According to DFT-HSE06, a (001)-oriented Cs3AlAs2 surface (space group P21/c) (Cs termination above Cs and As, from the bulk band edges) has a surface IP of 2.28 eV.
At the DFT-r2SCAN level, a (010)-oriented TaNbO5 surface (space group Cc) (2 O termination above O, from the bulk band edges) shows a surface IP of 7.65 eV.
According to DFT-HSE06, a (021)-oriented Sc2Te5O13 surface (space group P-1) (2 O termination above Sc2Te3O7, from the bulk band edges) has a surface IP of 6.96 eV.
According to DFT-r2SCAN, the (011) surface plane of NaHSeO4 (sodium biselenate) (space group P21/c) (O termination above O and O, from the bulk band edges) has a surface IP of 8.20 eV.